{"formula": "monoclinic MnPt2Te6", "sg": "C2/m, #12", "xc": "r2SCAN+rVV10", "rigidity modulus [GPa]": 14.9, "tensile modulus [GPa]": 39.4, "Poisson's ratio": 0.32, "theoretical density [g/cm3]": 8.23, "bulk modulus B [GPa]": 32.9, "elastic anisotropy index Aᵁ": 3.4}
{"formula": "LiTlNiF6", "sg": "P42nm", "xc": "HSE06", "calculated smallest direct band-gap energy E_g,dir [eV]": 3.83, "calculated E_g (with SOC) [eV]": 3.80}